formula  space group  case  theory  remark  result
orthorhombic BeZnTe2  Pmn21, orthorhombic  zinc vacancy  HSE06  further charges may be stable  transition level above valence band (-1/-2) 0.55 eV; transition level below conduction band (-1/-2) 2.08 eV
amorphous aluminum-hafnium-oxygen (25 at.% Al, 12.5 at.% Hf and 62.5 at.% O)  -  indium on the aluminum site, avg. over sites  HSE06  this method failed its lab check; a learned potential made the glass  transition level above valence band (0/-1) 5.04 eV; transition level below conduction band (0/-1) 0.69 eV; transition level above valence band (-1/-2) 3.99 eV; transition level below conduction band (-1/-2) 1.74 eV; transition level above valence band (0/-2) 4.51 eV; transition level below conduction band (0/-2) 1.22 eV
monoclinic Al2GaAs3  Cc, monoclinic  aluminum vacancy, position 4a, x/a = 0.5, y/b = 0.08, z/c = 0.5  r²SCAN with HSE06 band edges  further charges may be stable  transition level above valence band (-1/-2) 0.78 eV; transition level below conduction band (-1/-2) 1.30 eV; transition level above valence band (-2/-3) 1.30 eV; transition level below conduction band (-2/-3) 0.78 eV
Sr2Sb2O2Se3  C2/m  Li on Sr's site  HSE06  By its imaginary polar vibration the perfect crystal would distort at 0 K, and these numbers are for the undistorted form  transition level above valence band (0/-1) 0.00 eV; transition level below conduction band (0/-1) 1.16 eV
triclinic silver ditungstate  P-1, triclinic  nitrogen on the oxygen site, Wyckoff position 2i (0.11, 0.14, 1.0)  r²SCAN with HSE06 band edges  -  transition level above valence band (0/-1) 0.97 eV; transition level below conduction band (0/-1) 1.88 eV
ordered Hf0.5Zr0.5O2  Pc, monoclinic  gallium on the hafnium site complexed with lanthanum on the hafnium site, modeled as an ordered alloy  r2SCAN  the host may rearrange around Ga_Hf–La_Hf(+1); a lower state of Ga_Hf–La_Hf(+1) may be missing; the host may rearrange around Ga_Hf–La_Hf(0)  transition level above valence band (+1/0) -0.04 eV
beta-gallium oxide  -  beryllium on the gallium site complexed with calcium on the gallium site  r2SCAN  the host may rearrange around Be_Ga–Ca_Ga(+1)  transition level above valence band (+1/0) -0.04 eV
4H-silicon carbide  P63mc, hexagonal  cobalt on the carbon site, position 2a, x/a = 0, y/b = 0, z/c = 0.19  DD-RSH-CAM  further charges may be stable  transition level above valence band (+3/+2) 0.71 eV; transition level below conduction band (+3/+2) 2.64 eV; transition level above valence band (0/-1) 2.88 eV
BN  P63/mmc  N vacancy  HSE06  The perfect crystal gains by a distortion that a defect or a carrier set off in another calculation, so it is probably unstable at 0 K, and these numbers are for the undistorted form; From another starting structure this defect rearranged the whole cell, so a lower form exists, its energies are upper limits, and its levels may be wrong  transition level above valence band (+1/0) 2.93 eV; transition level below conduction band (+1/0) 1.84 eV; transition level above valence band (0/-1) 4.01 eV; transition level below conduction band (0/-1) 0.76 eV
m-zirconia  -  titanium on the zirconium site complexed with an oxygen self-interstitial  HSE06  the host may rearrange around Ti_Zr–O_i(-3)  transition level above valence band (-2/-3) 4.01 eV; transition level below conduction band (-2/-3) 1.20 eV
orthorhombic MgTe2O5  Pbcn, orthorhombic  tellurium self-interstitial  HSE06  further charges may be stable  transition level above valence band (+4/+2) 0.54 eV; transition level below conduction band (+4/+2) 2.83 eV; transition level above valence band (+2/0) 1.23 eV; transition level below conduction band (+2/0) 2.14 eV; transition level above valence band (0/-2) 2.03 eV; transition level below conduction band (0/-2) 1.33 eV
CuAu-I ordered In0.5Ga0.5As  P-4m2, tetragonal  beryllium on the gallium site complexed with an arsenic vacancy, modeled as an ordered alloy  r2SCAN  -  transition level above valence band (+2/0) -0.21 eV
rhombohedral BiBa2SbO6  -  lead on the bismuth site  r²SCAN with HSE06 band edges  -  transition level above valence band (+1/-1) 1.03 eV; transition level below conduction band (+1/-1) 1.84 eV
β-TaON  P21/c  Ti on Ta's site  HSE06  -  transition level above valence band (+3/+2) 0.70 eV; transition level below conduction band (+3/+2) 2.45 eV
niobium trisulfide-I  -  fluorine on the sulfur site, Wyckoff position 2i (0.04, 0.13, 0.84)  HSE06  -  transition level above valence band (+1/0) 0.27 eV; transition level below conduction band (+1/0) 0.82 eV; transition level above valence band (0/-1) 0.76 eV; transition level below conduction band (0/-1) 0.33 eV
triclinic Ba3V2O18P4  P-1, triclinic  tungsten on the vanadium site  HSE06  further charges may be stable  transition level above valence band (+1/0) 2.06 eV; transition level below conduction band (+1/0) 1.16 eV
cubic indium phosphide  F-43m, cubic  antisite phosphorus on the indium sublattice complexed with selenium on the phosphorus site  r2SCAN  at or just beyond a band edge in HSE06  transition level above valence band (+3/+2) -0.30 eV
rhombohedral ordered Mg0.8Hg0.2S  R3m, rhombohedral  antisite sulfur on the mercury sublattice  r²SCAN with HSE06 band edges  further charges may be stable  transition level above valence band (+2/+1) 0.14 eV; transition level below conduction band (+2/+1) 2.15 eV; transition level above valence band (+1/0) 0.66 eV; transition level below conduction band (+1/0) 1.63 eV; transition level above valence band (0/-2) 1.52 eV; transition level below conduction band (0/-2) 0.76 eV
chalcopyrite ZnSnP2  I-42d  P on Zn's site  r²SCAN with HSE06 band edges  -  transition level above valence band (+3/+2) 0.23 eV; transition level below conduction band (+3/+2) 1.44 eV; transition level above valence band (+2/+1) 0.55 eV; transition level below conduction band (+2/+1) 1.12 eV; transition level above valence band (+1/0) 1.00 eV; transition level below conduction band (+1/0) 0.68 eV
monoclinic hafnium oxide  -  magnesium on the hafnium site complexed with an interstitial lithium atom  HSE06  at or just beyond a band edge in HSE06  transition level above valence band (-1/-2) 5.80 eV; transition level below conduction band (-1/-2) -0.11 eV
monoclinic Cs3YP2O8  P21, monoclinic  zirconium on the yttrium site, position 2a, x/a = 0.16, y/b = 0.15, z/c = 0.66  r²SCAN with HSE06 band edges  -  transition level above valence band (+1/0) 5.21 eV; transition level below conduction band (+1/0) 1.04 eV; transition level above valence band (0/-1) 6.18 eV; transition level below conduction band (0/-1) 0.08 eV
cubic NbGaBa2O6  Fm-3m, cubic  fluorine on the oxygen site  r²SCAN with HSE06 band edges  further charges may be stable  transition level above valence band (+1/0) 3.90 eV
cubic ordered Ga0.75Al0.25N  P-43m, cubic  magnesium on the aluminum site  r²SCAN with HSE06 band edges  further charges may be stable  transition level above valence band (0/-1) 0.68 eV; transition level below conduction band (0/-1) 2.95 eV
HgGa4Sb4Te  R3m  Si on Ga's site, site 3a at 0 0 0.4  DD-RSH-CAM  -  transition level above valence band (+1/0) 0.69 eV; transition level below conduction band (+1/0) 0.00 eV
tetragonal In2AgAsS2  I-4m2, tetragonal  fluorine on the sulfur site  r²SCAN+rVV10 with HSE06 band edges  -  transition level above valence band (+1/0) 0.79 eV; transition level below conduction band (+1/0) 0.01 eV
monoclinic Sr5Ge2N6  C2/c, monoclinic  interstitial hydrogen atom  HSE06  -  transition level above valence band (+1/-1) 2.12 eV; transition level below conduction band (+1/-1) 0.39 eV
tetragonal Sr3Te2S  I4/mmm, tetragonal  samarium on the strontium site, crystallographic site 4e, x/a = 0, y/b = 0, z/c = 0.34  HSE06  further charges may be stable; 4f levels left out  transition level above valence band (+1/0) 2.48 eV; transition level below conduction band (+1/0) 0.03 eV
tetragonal ordered ZnSe0.5S0.5  P-4m2, tetragonal  sulfur vacancy  HSE06  further charges may be stable  transition level above valence band (+2/0) 1.54 eV; transition level below conduction band (+2/0) 1.21 eV; transition level above valence band (0/-2) 2.56 eV; transition level below conduction band (0/-2) 0.19 eV
CdAs2  I4122  Te on As's site  r²SCAN+rVV10 with HSE06 band edges  further charges may be stable  transition level above valence band (+1/0) 0.92 eV; transition level below conduction band (+1/0) 0.01 eV
AgBO2  Cc  interstitial O  r²SCAN with HSE06 band edges  further charges may be stable  transition level above valence band (-1/-2) 1.74 eV; transition level below conduction band (-1/-2) 1.04 eV
Cu2HgSnTe4  I-42m  N on Te's site  HSE06  -  transition level above valence band (0/-1) 0.02 eV; transition level below conduction band (0/-1) 0.36 eV
trigonal YCaLiBr6  P-31c, trigonal  bromine self-interstitial  HSE06  further charges may be stable  transition level above valence band (+1/-1) 1.60 eV; transition level below conduction band (+1/-1) 3.62 eV